crystal, space group, functional, remark, result
Cl1 H1 In1, I4/mmm, LDA, doubtful: it relaxed to a cell whose proportions differ from the given one's by over 8%, cell volume 256.8 Å³; number of formula units Z 4
C5 Ge1 Si6, P31m, PET-OMat-S (machine-learned potential), -, cell volume 143.4 Å³; number of atoms in the cell 12
Dy1 Ni1 Zn1, Pnma, r²SCAN, -, cell volume (12 atoms) 207.5 Å³
PdSi, P213, PBE, -, cell volume 116.7 Å³; number of formula units Z 4; volume per atom 14.59 Å³
Ni3 Pd1 Si4, Pm, MACE-MPA-0 (machine-learned potential), -, cell volume 102.1 Å³; number of formula units Z 1; volume per atom 12.76 Å³
N6 Nb5 Zr1, P-6m2, r2SCAN+SOC, -, cell volume (Z = 1) 130.3 Å³
cubic zirconium carbide, -, PBEsol, -, cell volume (8 atoms) 101.5 Å³
Ca1 O6 Pb2 Te1, R-3, HSE06, -, "cell volume (hexagonal axes, Z = 3) 431.7 Å³; volume per atom 14.39 Å³"